ordered Sr₀.₅Ca₁.₅RuO₄ (Iba2, No. 45) by r2SCAN → energy above the convex hull 37 meV/atom, atomization energy per atom 5.46 eV/atom, density of states at the Fermi level 0.19 per eV per atom, unrenormalised electronic heat capacity coefficient 3.15 mJ/(mol K²), density ρ 5.00 g/cm3
MnCo₄Ga₅ (P4/mmm, No. 123) by r2SCAN → phonon entropy at 50 K 16 J/(mol K), phonon entropy at 100 K 80 J/(mol K), phonon entropy at 200 K 206 J/(mol K), phonon entropy at 298 K 295 J/(mol K), phonon entropy at 600 K 463 J/(mol K), phonon entropy at 1000 K 589 J/(mol K)
Ta3NbN5 (Cm) by PBEsol+DMFT → electronic heat capacity coefficient 3.726 mJ/(mol K²)
La₃ZrP₅ (P6₃/mcm, No. 193) by r2SCAN → energy above the convex hull 122 meV/atom, atomization energy per atom 5.28 eV/atom, density of states at the Fermi level 0.24 per eV per atom, unrenormalised electronic heat capacity coefficient 5.13 mJ/(mol K²), density ρ 5.44 g/cm3
Zr₂Sn (I4/mmm, No. 139) by PET-OMAD-S (machine-learned potential) → S at 298.15 K 108.27 J/(mol K)
amorphous Si61Mg28Al11 oxide by r²SCAN+rVV10 (remark: a learned potential made the glass) → vibrational entropy at 300 K 1.74 k_B per atom, E_ZPE 96.2 meV/atom
ordered Mg₀.₅Cd₀.₅Te₀.₅S₀.₅ (P3m1, No. 156) by r²SCAN+rVV10, harmonic, at constant volume → harmonic phonon specific heat Cph at 298 K using the r2SCAN functional 46.8 J/(mol K)
Ba2Pt4CuAs3 (P-4m2) by r2SCAN → energy above the convex hull 88 meV/atom, atomization energy per atom 4.69 eV/atom, density of states at the Fermi level 0.46 per eV per atom, unrenormalised electronic heat capacity coefficient 10.8 mJ/(mol K²), density ρ 10.85 g/cm3, energy of formation including the spin-orbit interaction -0.731 eV/atom